{"formula": "Cs3(P2O2F10)(PF6)", "sg": "#2", "case": "temperature: 300", "xc": "PET-MAD, anharmonic (SCPH), at 300 K, on a structure that the potential relaxed and DFT didn't", "vibrational entropy at room temperature from SCPH with a machine-learning potential [J/(mol K)]": 586}